r2SCAN run on tetragonal CaCu2BS4 (I-42m, tetragonal) finished: Ca-3d N(E_F) per eV per Ca atom = 0.060, Cu-3d N(E_F) per eV per Cu atom = 0.72, B-2p N(E_F) per eV per B atom = 0.051, S-3p N(E_F) per eV per S atom = 0.52
r²SCAN+rVV10 run on monoclinic Sr2CuCl6 (P21/c, monoclinic) finished: r.m.s. amplitude of vibration of strontium parallel to the a axis at 298 K = 0.133 Å, root mean square displacement (RMSD) of Sr along the crystallographic b axis at 298 K = 0.114 Å, root mean square atomic displacement (Sr, ∥ c, 298 K) = 0.123 Å, r.m.s. amplitude of vibration of copper parallel to the a axis at 298 K = 0.128 Å, root mean square displacement (RMSD) of Cu along the crystallographic b axis at 298 K = 0.154 Å, root mean square atomic displacement (Cu, ∥ c, 298 K) = 0.112 Å